Simulation summary

Crystal & Space group & observed & Method & Result \\
\hline
Ba$_{2}$Au$_{2}$Bi & No. 71 & - & r²SCAN+rVV10 & G-modulus 18.1 GPa; E 48.0 GPa; Poisson's ratio 0.32; ρ$_{calc}$ 9.46 g/cc; modulus of hydrostatic compression 44.7 GPa; universal anisotropy factor A$_{U}$ 0.41 \\
Ag$_{2}$NiF$_{6}$ & No. 14 & - & r²SCAN & G-modulus 21 GPa; E 57 GPa \\
Am2Ti2O5S2 & I4/mmm & - & r²SCAN & G-modulus 63.6 GPa; E 165 GPa; Poisson's ratio 0.30; ρ$_{calc}$ 7.14 g/cc; modulus of hydrostatic compression 132 GPa; universal anisotropy factor A$_{U}$ 0.68 \\
Hf$_{2}$TiTc & No. 225 & - & PBEsol & G-modulus 45 GPa; E 123 GPa \\
NbPd$_{2}$Pt$_{3}$ & No. 11 & - & r²SCAN & G-modulus 93.2 GPa; E 248 GPa; Poisson's ratio 0.33; ρ$_{calc}$ 16.1 g/cc; modulus of hydrostatic compression 242 GPa; universal anisotropy factor A$_{U}$ 0.55 \\
rutile TiO2 & P42/mnm & shear modulus = 112.4 GPa (rutile, ultrasonic), Young's modulus = 283 GPa (rutile, ceramic) & r²SCAN+U & G-modulus 121 GPa; E 310 GPa \\
ZnNiP$_{2}$O$_{7}$ & No. 2 & - & r²SCAN+U & G-modulus 52.6 GPa; E 138 GPa; Poisson's ratio 0.31; ρ$_{calc}$ 4.14 g/cc; modulus of hydrostatic compression 107 GPa; universal anisotropy factor A$_{U}$ 1.1 \\
VWIrPt & Pmmm & - & r²SCAN & G-modulus 177 GPa; E 447 GPa; Poisson's ratio 0.26; ρ$_{calc}$ 17.9 g/cc; modulus of hydrostatic compression 314 GPa; universal anisotropy factor A$_{U}$ 0.78 \\